Computed values

Within r²SCAN, rhombohedral NiGe<sub>6</sub> (R-3m) is found to have a unit cell volume (hexagonal axes, 63 atoms) of 1278 Å³ and a volume per atom of 20.28 Å³.